DFT results

r²SCAN gives YNb2Fe2 [I4/mmm] an unscreened Drude plasma energy of 3.29 eV, a smallest principal value of unscreened ħω_p of 2.67 eV, a ħω of the lowest plasmon of 14.98 eV, a solar-weighted absorptance of an optically thick sample of 43 %, a light transmittance τ_v of a 10 nm layer of 17 % and a width of the hyperbolic frequency range of 0.00 eV.
r²SCAN gives FeNi2ZnN [P4/mmm] an unscreened Drude plasma energy of 3.13 eV, a smallest principal value of unscreened ħω_p of 2.71 eV, a ħω of the lowest plasmon of 13.62 eV, a solar-weighted absorptance of an optically thick sample of 51 %, a light transmittance τ_v of a 10 nm layer of 37 % and a width of the hyperbolic frequency range of 0.00 eV.
r²SCAN predicts that MgZr4Cu [P4/mmm] has an unscreened Drude plasma energy of 2.96 eV, a smallest principal value of unscreened ħω_p of 2.04 eV, a plasmonic quality factor −ε_1/ε_2 at 633 nm of 0.24, a solar-weighted absorptance of an optically thick sample of 38 %, a light transmittance τ_v of a 10 nm layer of 21 % and an interband ε_2 averaged over 800–2500 nm of 46.
r²SCAN predicts that CaHfZr2N4 [Imma] has an unscreened Drude plasma energy of 5.63 eV, a smallest principal value of unscreened ħω_p of 5.44 eV, a ħω of the lowest plasmon of 2.35 eV, a transparency window width above the plasmon energy of 0.39 eV, a plasmonic quality factor −ε_1/ε_2 at 633 nm of 2.0 and a solar-weighted absorptance of an optically thick sample of 36 %.